First-principles data

With r2SCAN + spin-orbit coupling, we obtain for electron carriers in Cu2CdGeTe3S [Cm, no. 8] (remark: The undoped crystal's own electrons and holes change the coefficient by 10 μV/K or more up to 10¹⁸ per cm³ at 300 K, up to 10¹⁹ at 600 K and up to 10¹⁹ at 900 K, and the second set's often at heavier doping and lower temperature too. Those values hang on the gap, and on giving electrons and holes the same relaxation time. r2SCAN usually makes a gap too narrow. HSE06 gives these bands a gap of 0.66 eV) a Seebeck coefficient (1e+18 cm⁻³ doping, 900 K) of -62 μV/K, a Seebeck coefficient (1e+19 cm⁻³ doping, 900 K) of -116 μV/K, a Seebeck coefficient (1e+20 cm⁻³ doping, 900 K) of -152 μV/K and a Seebeck coefficient (1e+21 cm⁻³ doping, 900 K) of -63 μV/K.